When La3RuSi (Pm-3m) is calculated with HSE06, the cell volume (5 atoms) is 154.3 Å³.
When Li4SnS4 (I-42m) is calculated with LDA, the unit cell volume (Z = 2) is 359.8 Å³.